Computed values

When SrGe7N10 in Pc is calculated with r2SCAN with the gap of HSE06, with independent particles, the film's extinction coefficient k at 532 nm is 0.00 and the film's refractive index n at 532 nm is 2.12.